Calculated properties

ZrRu(110) (Pm-3m)/YOF(0001) (R-3m) / r²SCAN+rVV10 (remark: this method failed a lab check: work of separation) / W$_{sep}$: 0.92 J/m^2
AuSn(10-11) (P6$_3$/mmc)/Cu(111) (Fm-3m), lattice match 2 / r²SCAN+rVV10 / W$_{sep}$: 2.25 J/m^2 / shortest interatomic distance across the interface: 2.50 angstrom / ΔΦ (AuSn relative to Cu): -0.508 eV
V(100) (Im-3m)/SrMg(100) (Pm-3m), lattice match 2 / r²SCAN+rVV10 / W$_{sep}$: 2.01 J/m^2 / shortest interatomic distance across the interface: 2.91 angstrom / ΔΦ (V relative to SrMg): 0.421 eV
NdS(100) (Fm-3m)/Sr$_2$TiO$_4$(001) (I4/mmm) / r²SCAN+rVV10 (remark: this method failed a lab check: work of separation) / W$_{sep}$: 1.57 J/m^2
Co$_2$FeSi(110) (Fm-3m)/AlSb(110) (F-43m) / r²SCAN+rVV10 (remark: this method failed a lab check: work of separation) / W$_{sep}$: 1.73 J/m^2
ScAl$_3$N$_4$(010) (Cm) [wurtzite (11-20)]/TlSe(110) (I4/mcm) / r²SCAN+rVV10 / W$_{sep}$: 0.49 J/m^2 / shortest interatomic distance across the interface: 2.58 angstrom / interface dipole potential: 0.02 eV
ScAl$_3$(100) (Pm-3m)/NdPt$_2$(100) (Fd-3m) / r²SCAN+rVV10 / W$_{sep}$: 3.32 J/m^2 / shortest interatomic distance across the interface: 2.43 angstrom / ΔΦ (ScAl$_3$ relative to NdPt$_2$): 0.14 eV
AcH$_2$(111) (Fm-3m)/RbTbSe$_2$(0001) (R-3m) / r²SCAN+rVV10 (remark: this method failed a lab check: work of separation) / W$_{sep}$: 0.186 J/m^2
CsH(110) (Fm-3m)/ZrO$_2$(100) (P4$_2$/nmc) / r²SCAN+rVV10 / W$_{sep}$: 1.26 J/m^2 / shortest interatomic distance across the interface: 2.14 angstrom / interface dipole potential: -2.66 eV
double-layer ZrI$_2$ / r²SCAN+rVV10 / work of separation W$_{sep}$: 0.240 J/m^2 / tangential stiffness: 8.36 GPa/nm / vdW gap between facing atomic planes: 3.11 angstrom
I4/mcm Cr5B3(112) on Fm-3m TiN(100) / r²SCAN+rVV10 / W$_{sep}$: 3.25 J/m^2 / shortest interatomic distance across the interface: 1.85 angstrom / ΔΦ (Cr$_5$B$_3$ relative to TiN): 1.18 eV
P-6m2 ZrTe(10-10) on Fm-3m Mg2Sn(110) / r²SCAN+rVV10 (remark: this method failed a lab check: work of separation) / W$_{sep}$: 0.368 J/m^2